According to r2SCAN+D3(BJ), ZrVSe4 (space group P2/m) has a conventional cell volume (6 atoms) of 136.4 Å³ and a volume per atom of 22.74 Å³.
At the DFT-r2SCAN level, SbTeI (space group C2/m) shows a unit cell volume (Z = 4) of 453.1 Å³.
At the DFT-PBEsol level, Rh3CuAl2 (space group P4/mmm) shows a unit cell volume of 77.55 Å³, a number of formula units Z of 1 and a volume per atom of 12.92 Å³.
According to DFT-r2SCAN, MgBeSi2N4 (space group Pmn2_1) has a volume of the unit cell of 150.2 Å³ and a number of atoms in the cell of 16.